Computed values

Compound  Symmetry  System  Method  Remark  Result
ZrCuSiAs-type LaMnAsO  -  -  r2SCAN and HSE06  -  ε$_s$ 19.5
tetragonal BiCu$_3$S$_4$  I-42m  -  r2SCAN meta-GGA  -  mean atomic volume 20.2 Å^3/atom
orthorhombic MoNiB$_2$  Pnma  -  r2SCAN meta-GGA  -  modulus of elasticity in shear 161 GPa; Young's modulus (Y) 405 GPa; ν 0.26; D$_{calc}$ 7.93 g/cc; K 269 GPa; universal anisotropic index 0.43
tetragonal LaVO$_4$  I4$_1$/a  neutral La vacancy, 48 atoms per supercell  HSE06 hybrid DFT  doubtful: the run may have ended in a false, metastable or unconverged electronic or spin state  calculated gap between the highest occupied and lowest unoccupied levels 0.000 eV